Calculated properties

formula & space group & method & result \\
\hline
LiLaAl & Imma & r2SCAN meta-GGA & unit cell volume (12 atoms) 282.5 Å³ \\
Mg3CdSe4 & R-3m & r2SCAN meta-GGA & unit cell volume (hexagonal axes, 24 atoms) 506.4 Å³; volume per atom 21.10 Å³ \\
Ta8Co2SiGe & P422 & DFT-LDA & conventional cell volume 184.4 Å³; number of formula units Z 1 \\
thulium nickel borocarbide & I4/mmm & optB88-vdW & unit cell volume (Z = 2) 128.2 Å³ \\
Au2PdAg & F-43m & EAM (force field) & volume of the conventional unit cell (Z = 4) 264.7 Å³ \\
BaCrThN4 & P2_1/m & r2SCAN meta-GGA & unit-cell volume (Z = 2) 238.3 Å³; volume per atom 17.02 Å³ \\
Bi3WO7 & C2 & r²SCAN+rVV10 & conventional cell volume 642.8 Å³; number of formula units Z 4 \\
Cs2MgPdBr6 & Fm-3m & r2SCAN meta-GGA & unit-cell volume (40 atoms) 1244 Å³; volume per atom 31.09 Å³ \\
KNaLi4Ag2I8 & Cm & HSE06 hybrid DFT & volume of the unit cell 1212 Å³; number of formula units Z 2; volume per atom 37.88 Å³ \\
VNi2Pd & P4/mmm & DFT (PBEsol) & cell volume (4 atoms) 47.97 Å³ \\
CaAuMnSi2 & I-4m2 & MACE-MPA-0 (machine-learned potential) & unit cell volume (10 atoms) 179.2 Å³ \\
CaZn2TeO6 & R3 & r2SCAN meta-GGA & volume of the unit cell (hexagonal axes) 354.2 Å³; number of formula units Z 3 \\